First-principles data

r²SCANh run on α-Ga4GeO8 finished: calculated bandgap = 4.00 eV
r²SCAN+rVV10 run on HfTeS in #12 finished: density = 6.98 g/cm3, formation energy ΔEcp relative to the most competing phases = 19 meV per atom, atomization energy per atom = 5.47 eV/atom, N(EF) = 0.11 per eV per atom
r²SCAN+U+rVV10 run on Cs4CaMn3Cl12 in #229 finished: nearest-neighbour bond length d(Mn–Cl) = 2.49 angstrom, nearest-neighbour bond length d(Ca–Cl) = 2.67 angstrom, nearest-neighbour bond length d(Cs–Cl) = 3.65 angstrom
HSE06 run on Ba2HfS2Te2 in #139 (remark: doubtful: it includes the strain energy of another functional's geometry) finished: formation enthalpy = -1.94 eV/atom